Simulation summary

| compound | symmetry | theory | calculated minimum direct energy gap [eV] | lab value |
|---|---|---|---|---|
| orthorhombic sodium nitrite (NaNO2) | Amm2, #38 | HSE | 3.370 | NaNO2 (Imm2): optical gap 3.14 eV (single crystal, 298 K, approximate, optical absorption edge) |